tetragonal Ba₈AuAs₅ (I4̄) was studied in r2SCAN+rVV10, where its volume per atom equals 34.9 Å³ per atom.

Within r2SCAN, a neutral O vacancy in SrBi2Ta2O9 (Aea2) (site 8b at 0.25 0.25 0.8, O-rich) (remark: Another defect let the crystal relax to a form that is 5 meV per atom lower, so the crystal is unstable at 0 K) is found to have a defect formation energy (no ionic relaxation) of 4.14 eV and a change in total magnetization of 0.0 μ_B.

tetragonal CuAu₃ (I4/mmm) was studied in r2SCAN, where its Im ε_inter at ħω = 3 eV equals 7.7 and its Im ε_inter at ħω = 5 eV equals 4.7.

cubic ScTaRu₂ (Fm3̄m) was studied in PBEsol, where its density equals 11.44 g/cm³, its energy relative to competing phases equals -55 meV/atom and its total DOS at the Fermi energy equals 0.11 per eV per atom.

P-type conduction in tetragonal PbSe₂ (I4/mcm) was studied in HSE06 + spin-orbit coupling, where its peak thermoelectric power factor per relaxation time at 300 K equals 8.5 ×10¹⁰ W/(m K² s), its peak thermoelectric power factor per relaxation time at 600 K equals 25 ×10¹⁰ W/(m K² s) and its peak thermoelectric power factor per relaxation time at 900 K equals 42 ×10¹⁰ W/(m K² s).

Within r2SCAN+rVV10, monoclinic K₂BaThSe₄ (P2/m) is found to have an E_above_hull of 29 meV/atom, an atomisation energy per atom of 4.61 eV per atom, a density of 4.77 g/cm³ and a formation enthalpy with spin-orbit coupling of -1.958 eV per atom.

Within r2SCAN+rVV10, ZnIrSbSeS (Pca21) is found to have a theoretical bandgap of 1.56 eV.

Within r2SCAN, a dilute Ba solute in ε-Ag3Sn (Pmmn) (remark: it replaces Ag; with a chemical potential of 0.0 eV for the replaced atom) is found to have an enthalpy of solution from the pure element of 0.32 eV.

monoclinic Hf₂Co₃Ni₄ (C2/m) was studied in r2SCAN, where its magnetic moment equals 0.49 μB per atom.

monoclinic SrAu₂Sn₂ (C2/m) was studied in r2SCAN, where its enthalpy of formation equals -0.56 eV per atom.

Within r2SCAN, hexagonal Ba₃FeIr₂O₉ (P6₃/mmc) is found to have a magnetic moment of 0.53 μB per atom.

Within PBE0, a vacancy–C defect pair (V_O–C_O) in bixbyite In₂O₃ (remark: the host may rearrange around C_O–v_O(+4)) is found to have a trap level Et − Ev (0/4+) of 2.54 eV.

monoclinic FeCo₃ (P2/m) was studied in r2SCAN, where its volume magnetization μ0M equals 2.24 T and its electron spin polarisation at εF equals -66 %.

triclinic BaAu₂SiSe₃S (P1) was studied in r2SCAN+rVV10, where its specific heat at constant volume at 298 K equals 0.224 J/g·K.

tetragonal ordered Mg₂.₅Zn₀.₅Ga₂ (P4/mmm) was studied in r2SCAN, where its free-carrier plasma energy without interband screening equals 9.37 eV, its minimum unscreened plasma energy over polarizations equals 9.29 eV, its lowest plasmon energy equals 12.95 eV, its plasmonic quality factor −ε1/ε2 at 633 nm equals 5.4, its solar absorptance αs (opaque) equals 13 % and its visible transmittance T_vis at a film thickness of 10 nm equals 36 %.

An O atom occupying an As lattice site in cubic ordered AlSb₀.₁₂₅As₀.₈₇₅ (F4̄3m) (Wyckoff position 24g (0.5, 0.25, 0.25)) was studied in r2SCAN with HSE06 band edges (remark: further charges may be stable), where its trap level Et − Ev (−/+) equals 0.91 eV and its trap depth Ec − Et (−/+) equals 0.74 eV.

A H interstitial in monoclinic BaGa₂As₂ (P2₁/c) (in the growth limit that most favours this defect) was studied in r2SCAN+rVV10 with HSE06 band edges, where its formation energy in the +1 charge state with the Fermi level at the valence band maximum equals 0.65 eV, its formation energy in the 0 charge state with the Fermi level at the valence band maximum equals 2.21 eV and its formation energy in the -1 charge state with the Fermi level at the valence band maximum equals 2.34 eV.

Within r2SCAN, orthorhombic Mo₂CoB₂ (Immm) is found to have a bulk modulus of 327 GPa.

Within AMSET without the carriers' screening of phonons (r2SCAN's bands fitted to HSE06's, with spin-orbit coupling), BeZnGe2As4 (I-4) is found to have an AMSET thermopower at n = 10¹⁹ cm⁻³ and T = 600 K of -302 μV K⁻¹, a polar optical phonon scattering rate of electrons in the pure crystal at 600 K of 15.3 per ps, a Fröhlich scattering fraction for electrons in the impurity-free crystal at 600 K of 83 % and an AMSET n-type conductivity at 600 K for n = 10¹⁹ cm⁻³ of 291 S/cm.

Within r2SCAN, the rhombohedral LaNiO₃ (0001) surface (top layer a half-occupied layer of Ni, then LaO₃) is found to have a m_loc of the uppermost Ni sites of 1.30 μ_B.

Within r2SCAN, trigonal AgWSbO₆ (P3̄1c) (T/K = 300) is found to have a κph ∥ a of 2.9 W/m-K, a κ_lat (b axis) of 2.9 W/m-K and a c-axis lattice thermal conductivity of 0.83 W/m-K.

orthorhombic ordered Mg₀.₅Zn₀.₅Te (Pna2₁) was studied in r2SCAN+rVV10, where its B/G equals 2.60, its speed of longitudinal sound waves equals 3.80 km/s, its speed of sound (transverse waves) equals 1.92 km/s, its average speed of sound equals 2.15 km/s, its TD equals 204 K and its minimum lattice contribution to the thermal conductivity equals 0.43 W/m-K.

P6₃/mmc Zn(0001)/I4̄2d AgInTe₂(110) was studied in r2SCAN+rVV10, where its minimum atom–atom distance between film and substrate equals 2.72 Å and its dipole potential step across the interface equals -0.575 eV.

Within HSE06 + spin-orbit coupling, p-type conduction in rhombohedral ordered Mg₀.₅Hg₀.₅O (R3̄m) is found to have a peak thermoelectric power factor per relaxation time at 300 K of 16 ×10¹⁰ W/(m K² s), a peak thermoelectric power factor per relaxation time at 600 K of 47 ×10¹⁰ W/(m K² s) and a peak thermoelectric power factor per relaxation time at 900 K of 75 ×10¹⁰ W/(m K² s).

A neutral Ga-on-Sb antisite defect (site 2 of 6) in monoclinic Ga₅AlSb₆ (Pm) (supercell size: 24 atoms, reference: pure elements) was studied in r2SCAN, where its ΔEf equals 1.44 eV.

Within the study of doping limits (r2SCAN+rVV10, against HSE06's band edges), Ba2GaSe4 (P21/c) is found to have an E_CBM − E_pin for n-type doping of 0.40 eV, a p-type doping limit relative to the valence band maximum of 0.19 eV and a larger of the n-type and p-type doping limits of 0.40 eV.

N-type carriers in monoclinic NaBN₂H₆ (P2₁/c) was studied in r2SCAN + spin-orbit coupling, where its Seebeck coefficient α for a doping density of 1e+18/cm³ at 600 K equals -687 μV K⁻¹, its Seebeck coefficient α for a doping density of 1e+19/cm³ at 600 K equals -489 μV K⁻¹, its Seebeck coefficient α for a doping density of 1e+20/cm³ at 600 K equals -294 μV K⁻¹ and its Seebeck coefficient α for a doping density of 1e+21/cm³ at 600 K equals -116 μV K⁻¹.

orthorhombic La₂Ge₃ (Immm) was studied in r2SCAN, where its nearest-neighbour spacing d(Ge–Ge) equals 2.57 Å and its shortest La–Ge bond length equals 3.15 Å.

Within r2SCAN, orthorhombic TiSi (Cmmm) (+0.5% [001] uniaxial strain) is found to have a volume per atom of 14.4 Å³ per atom.

Within r2SCAN, rhombohedral Mg₂Al₃ (R3̄m) is found to have a L* of 95, a color coordinate a* of 0.00, a CIE 1976 b* coordinate of -2 and a metric chroma C*ab of 2.

rhombohedral SmBi₃O₆ (R3) was studied in PBEsol, with HSE06's band energies, where its relative contribution of acoustic phonons to the resistivity for conduction electrons, to the nearest 5 per cent equals 5 %, its electron momentum relaxation time equals 8 fs, its μe (best axis, full e–ph matrix elements) equals 19 cm2/V·s, its magnitude of the Seebeck coefficient at an electron concentration of 10¹⁸ cm⁻³ in that model equals 580 μV K⁻¹, its m*_DOS (electrons, HSE06 bands) equals 3.13 mₑ and its electron mobility perpendicular to the c axis in a tetragonal, trigonal or hexagonal crystal equals 19 cm2/V·s.

GaPO3S (P1) was studied in r2SCAN, where its E_above_hull equals 57 meV/atom, its atomisation energy per atom equals 4.77 eV per atom and its density equals 2.98 g/cm³.